Simulation summary

With GGA-PBE, we obtain for O$_{2}$Ti (P4$_{2}$/nmc) (on the lattice of ZrO2) a theoretical band gap of 1.65 eV. As measured, unstrained O2Ti (phase not stated) has a band gap of 3.0 eV (298 K). With GW (G0W0@PBE), we obtain for NaO$_{2}$Tl (R$\bar{3}$m) a theoretical band gap of 1.53 eV. Calculations on Zr2GeSb3 (Pmc21) with r²SCAN yield a theoretical band gap of 0.00 eV. Calculations on zinc-blende InP (+2.4% uniaxial strain along [110], other dimensions held) with GGA-PBE yield a theoretical band gap of 0.26 eV. In the lab, unstrained InP (sphalerite, F-43m) shows a band gap of 1.35 eV (at Γ).